Q: What does r2SCAN+rVV10 give for Mg5CBi2 (I-4m2)?
A: The magnetic moment per atom is 0.00 μB per atom.

Q: What does r²SCAN give for BaAgI5Br (P1)?
A: The incompressibility is 9 GPa.

Q: What does r²SCAN give for Sc4CuZn2Ga (R-3m)?
A: The number of electrons in occupied 4s states per Ga atom is 1.3, the normalized first moment of the occupied Ga 4s projected density of states about EF is -6.61 eV, the number of electrons in occupied 4p states per Ga atom is 3.0 and the normalized first moment of the occupied Ga 4p projected density of states about EF is -2.32 eV.

Task: estimate the PET-MAD-S 1.6 (machine-learned potential) result for CuHg2AlSe4 (I-4).
Answer: elastic stiffness c44 27.12 GPa, Poisson's ratio νH in the Hill approximation 0.351, polycrystalline longitudinal sound velocity 3.494 km/s, polycrystalline shear wave velocity 1.674 km/s and ΘD (elastic) 190.9 K

Task: estimate the r²SCAN result for ZrZn2Ge (I4/mmm).
Answer: 4d-projected local density of states at the Fermi level per eV per zirconium atom 0.82, 3d-projected local density of states at the Fermi level per eV per zinc atom 0.008, 4s-projected local density of states at the Fermi level per eV per germanium atom 0.016 and 4p-projected local density of states at the Fermi level per eV per germanium atom 0.12

Q: What does r²SCAN give for BaO (baria) (P63/mmc)?
A: The vibrational free energy at 50 K is 30 meV per atom, the vibrational free energy at 100 K is 26 meV per atom, the vibrational free energy at 200 K is 5 meV per atom, the vibrational free energy at 298 K is -26 meV per atom, the vibrational free energy at 600 K is -166 meV per atom and the vibrational free energy at 1000 K is -409 meV per atom.

Q: What does r²SCAN give for Sr2Mg4InGe3 (P-4m2)?
A: The electric field gradient Vzz at Sr is 2.73 ×10²¹ V/m², the EFG asymmetry parameter η at the Sr site is 0.52, the unsigned quadrupole coupling constant (QCC) of Sr is 20.1 MHz, the highest-frequency Sr NQR line is 3.28 MHz, the electric field gradient Vzz at In is -20.7 ×10²¹ V/m² and the EFG asymmetry parameter η at the In site is 0.00.

Task: estimate the PBEsol result for MgGa2Ge2 (I4/mmm).
Answer: calculated E_gap 0.00 eV

Task: estimate the r2SCAN+U+rVV10 result for AgCu2PdCl6 (P-1).
Answer: magnetic moment per atom 0.10 μB per atom

Q: What does r²SCAN give for LaGaOSe2 (Pca21)?
A: The convex hull distance ΔE_hull is 0.0 meV per atom, the atomisation energy per atom is 4.99 eV/atom and the D_calc is 5.76 g/cc.

Task: estimate the r2SCAN+rVV10 with HSE06 band edges result for a Te vacancy defect (VTe) in defect chalcopyrite zinc aluminum telluride (at the chemical potential limit most favorable to the defect) (remark: further charges may be stable).
Answer: formation energy in the +2 charge state with the Fermi level at the valence band maximum 0.82 eV, formation energy in the +1 charge state with the Fermi level at the valence band maximum 2.15 eV, formation energy in the 0 charge state with the Fermi level at the valence band maximum 1.95 eV, formation energy in the -1 charge state with the Fermi level at the valence band maximum 3.68 eV and formation energy in the -2 charge state with the Fermi level at the valence band maximum 5.27 eV

Task: estimate the r²SCAN result for LiAl2VN4 (P2/m).
Answer: atomic volume 8.3 Å³/atom